DFT results

1. Al4PSb2As (Pm, #6): PBEsol volume of the conventional unit cell 201.6 Å³, number of formula units Z 1
2. NaLiBa2F6 (I4/m, #87): r2SCAN unit cell volume 276.6 Å³, number of atoms in the cell 20
3. ZrB12 (Fm-3m, #225): r2SCAN volume of the unit cell (52 atoms) 403.9 Å³
4. TiO2(B) (C2/m): rigid-ion Morse (force field) (remark: doubtful: it relaxed to a cell whose proportions differ from the given one's by over 8%) volume of the unit cell (Z = 8) 294.0 Å³
5. spinel CdCr2S4 (Fd-3m, #227): optB88-vdW cell volume (56 atoms) 1093 Å³, volume per atom 19.51 Å³
6. MnFeGe (Pnma, #62): PBEsol unit cell volume (Z = 4) 152.0 Å³, volume per atom 12.67 Å³
7. Ti4VGa3 (I4/mcm): r2SCAN volume of the conventional unit cell (Z = 4) 505.9 Å³
8. Eu2OI2 (Ibam, #72): PBE+U unit cell volume 646.4 Å³, number of formula units Z 4
9. RuCu3Al4 (P4/mmm, #123): r2SCAN cell volume (Z = 1) 104.3 Å³, volume per atom 13.04 Å³
10. MgNiCu2 (I4/mmm, #139): r2SCAN unit cell volume (Z = 2) 99.76 Å³
11. Rb2PdSe2 (Immm): PBEsol unit cell volume (10 atoms) 286.2 Å³, volume per atom 28.62 Å³
12. W2P3 (P-6m2, #187): HSE06 conventional cell volume (Z = 1) 77.10 Å³
13. CrB-type PrNi: AM05 cell volume V (Z = 4) 170.9 Å³
14. TaCrNiB2 (Imm2): r2SCAN conventional cell volume (Z = 2) 99.20 Å³
15. CaAgTe2 (C2, #5): r2SCAN volume of the conventional unit cell 4778 Å³, number of atoms in the cell 160, volume per atom 29.86 Å³
16. Ca2YCu3 (P4/mmm, #123): optB88-vdW unit cell volume (6 atoms) 129.6 Å³
17. CdGa2SnAs4 (I-42m, #121): HSE06 unit cell volume 408.9 Å³, number of formula units Z 2
18. CeMg8Zr (P-6m2, #187): PBE volume of the conventional unit cell (Z = 1) 232.3 Å³
19. HfNb2Pd15Si3 (Cmmm, #65): PET-OMAD-S (machine-learned potential) unit cell volume 632.7 Å³, number of formula units Z 2, volume per atom 15.06 Å³
20. RuOF (P3m1, #156): rVV10 unit cell volume (3 atoms) 36.80 Å³, volume per atom 12.27 Å³
21. UOs3B2 (P6/mmm, #191): r2SCAN cell volume V (Z = 1) 79.02 Å³, volume per atom 13.17 Å³
22. Ti5Pt4Au (P4/mmm, #123): r2SCAN unit cell volume 156.5 Å³, number of atoms in the cell 10
23. DyPtGe (Pnma, #62): r2SCAN unit cell volume (12 atoms) 230.9 Å³, volume per atom 19.24 Å³
24. IrGe (F-43m): MACE-MPA-0 (machine-learned potential) volume of the conventional unit cell 167.1 Å³, number of formula units Z 4
25. Li7Fe4Co4As8 (Pmm2, #25): r2SCAN unit cell volume 362.2 Å³, number of formula units Z 1, volume per atom 15.75 Å³
26. half-Heusler HfIrSb (F-43m, #216): PET-OMAD-S (machine-learned potential) volume of the unit cell 246.8 Å³, number of formula units Z 4
27. InGa3BAs5 (R3m, #160): PBEsol cell volume V (hexagonal axes, 30 atoms) 656.0 Å³, volume per atom 21.87 Å³
28. SrO2 (C2/c, #15): BEEF-vdW volume of the conventional unit cell 191.3 Å³, number of formula units Z 4
29. NaCl-type SnTe: BLYP unit-cell volume (8 atoms) 287.3 Å³
30. InGa2Sb3 (Cm, #8): SevenNet-0 (machine-learned potential) unit-cell volume 385.9 Å³, number of formula units Z 2
31. V6O13 (C2/m, #12): r2SCAN+D3 unit cell volume (Z = 2) 428.6 Å³, volume per atom 11.28 Å³
32. MgLaNi2Ga2 (C2/m, #12): HSE06 unit cell volume 217.8 Å³, number of atoms in the cell 12